Computed values

crystal  space group  system  method  remark  result
In2LiAsO6  R3  -  r2SCAN meta-GGA  -  E_hull 58 meV atom⁻¹; E_coh 4.38 eV atom⁻¹; density ρ 6.11 g cm⁻³
half-Heusler LiCdAs  F-43m  at 300 K  r2SCAN meta-GGA  -  phonon frequency below which 50% of the heat is carried 38 cm-1; phonon frequency below which 90% of the heat is carried 64 cm-1
ordered CdSe0.8S0.2  P3m1  -  r2SCAN+rVV10 and r2SCAN  -  maximum thickness-shear electromechanical coupling coefficient k² 3.9 %; highest e31,f under substrate clamping 0.37 C m⁻²; max. energy harvesting FoM 1.6 GPa
ErSb (100) [Fm-3m] on a SiO2 (001) [P41212] substrate  -  -  r2SCAN+rVV10  -  minimum interfacial distance 2.04 Å
Zr2CoAs  P21/m  -  r2SCAN meta-GGA  -  volume scaling exponent of the magnetic moment 3.63; bulk modulus B 136 GPa
WRb2O4  C2/m  -  HSE06 hybrid DFT  -  theoretical VBM–CBM gap 6.25 eV
Rb3NbSe3Te  Cc  -  DFT (PBEsol)  -  volume 36.5 Å^3/atom
Y4S3  R-3m  -  r2SCAN+rVV10  -  average net Bader charge per Y atom 1.32 e; average net Bader charge per S atom -1.76 e
V4FeW3  Im-3m  +1.8% shear strain between [110] and [001]  HSE06 hybrid DFT  -  theoretical VBM–CBM gap 0.00 eV
WVSe2S2  P-6m2  -  r2SCAN+rVV10 shifted to the HSE06 gap  -  long-wavelength refractive index 3.57; electronic dielectric constant 12.8; refractive index at 589 nm 4.07; birefringence in the long-wavelength limit 0.843; optical birefringence at 589 nm 0.937; photon energy hν at the 1 per micron onset of direct absorption 1.27 eV
CrPbLiO4  Imma  -  r2SCAN+U  -  electron effective mass along the b axis 0.59 m_0; effective electron mass in the a direction 0.65 m_0; electron effective mass me* along the c direction 0.70 m_0
GaRbCl3  P21/c  -  r2SCAN+rVV10  -  average net Bader charge per Rb atom 0.88 e; average net Bader charge per Ga atom 1.12 e; average net Bader charge per Cl atom -0.67 e
AgLaCaTe3  P21/m  -  HSE06 hybrid DFT  -  theoretical lowest direct bandgap 1.41 eV; theoretical Eg (with SOC) 1.01 eV; theoretical Eg^dir (with SOC) 1.26 eV
ordered Hf0.5Zr0.5O2  P21  -  r2SCAN, for one domain at 0 K  -  absolute value of the piezoelectric charge constant d33 along the c axis 0.0 pC/N
RhFeSi  P4/nmm  -  r2SCAN meta-GGA  -  3d orbital population per Fe atom (occupied states) 6.7; Fe 3d-band center vs. EF (occupied states) -3.19 eV; 4d orbital population per Rh atom (occupied states) 8.4; Rh 4d-band center vs. EF (occupied states) -3.19 eV; 3p orbital population per Si atom (occupied states) 2.9; Si 3p-band center vs. EF (occupied states) -4.70 eV
wolframite-type NiMoO4  P2/c  Au substituting for Ni, 1 in 4  HISS  not the ground state  theoretical energy gap between occupied and unoccupied states 1.522 eV; M_tot per cell 7 Bohr magnetons; maximum local spin moment 1.770 Bohr magnetons
Li8N2Se  I41md  -  r2SCAN meta-GGA  -  Frohlich constant for electrons 1.61; electron polaron binding energy Ep 74 meV; electron polaron mass 0.48 m_0; averaged LO-phonon energy ELO 45 meV
SnZn3K2P4  Cm  -  r2SCAN meta-GGA  -  volume 23.0 Å^3/atom
KMgP3O9  P-6c2  interstitial K  r2SCAN with HSE06 band edges  further charges may be stable  number of unpaired electrons in the +1 charge state 0.00; number of unpaired electrons in the 0 charge state 1
Ga13P2  R-3m  -  r2SCAN meta-GGA  -  formation energy per atom 0.02 eV atom⁻¹
Rh4Sn3Ge  Pm  -  r2SCAN meta-GGA  -  modulus of rigidity 50.8 GPa; elastic modulus (E) 136 GPa; Poisson ratio (ν) 0.34; density ρ 9.73 g cm⁻³; bulk modulus B 133 GPa; universal anisotropy 1.9
Cu4Pd  I4/m  ε_[001] = +0.75%, uniaxial  r2SCAN meta-GGA  -  lowest ω_opt(Γ) (< 0 if imaginary) 144.5 cm-1
W2CaB6  Immm  -  r2SCAN meta-GGA  -  real part of the dielectric constant at a wavelength of 633 nm 1.6; imaginary dielectric function ε2(633 nm) 15
ZnInON  Pmc21  electrons  HSE06 with spin–orbit coupling  -  Seebeck coefficient S at T = 900 K and doping concentration 1e+18 cm⁻³ -386 μV K⁻¹; Seebeck coefficient S at T = 900 K and doping concentration 1e+19 cm⁻³ -200 μV K⁻¹; Seebeck coefficient S at T = 900 K and doping concentration 1e+20 cm⁻³ -71 μV K⁻¹
(100) Bi2Pd2TiCa surface  I-42d  -  r2SCAN meta-GGA  -  E_surf 0.94 J/m²
K2LiTiAs2  Ibam  -  HSE06 hybrid DFT  -  maximum absolute local magnetic moment on Ti (atomic-sphere integration) 0.86 Bohr magnetons
Al4Sc3La  Pmma  -  r2SCAN meta-GGA  -  volume-normalised absorption cross-section of a small spherical particle in water over 400–700 nm 14 μm²/μm³; volume-normalised absorption cross-section of a small spherical particle in water over 700–1350 nm 4.6 μm²/μm³
ordered Mg0.75Zn0.25Te  I-42m  -  evGW0  -  theoretical VBM–CBM gap 3.77 eV
HfSe2/BiClTe bilayer  -  -  r2SCAN+rVV10  -  interlayer binding energy 12.46 meV/Å^2; interlayer distance 3.566 Å; dipole-induced potential step at the interface 0.069 eV
HfSe  P63/mmc  -  OFR2  -  mean density of states in a window of roughly ±0.2 eV centred on EF 0.279 states/eV per atom; mean Fermi velocity ⟨vF⟩ 5.353 10⁵ m/s
BiTeAt  P3m1  -  r2SCAN+rVV10 shifted to the HSE06 gap  -  theoretical onset energy in excess of the band gap Eg 0.08 eV; photon energy hν at the 10 per micron onset of direct absorption 1.94 eV; α_direct at λ = 589 nm 16 per μm; ideal solar cell efficiency for a 0.5 μm thick absorber with direct absorption only 29.4 %
BiGaZr5  I4/mmm  -  r2SCAN meta-GGA  -  volume 22.0 Å^3/atom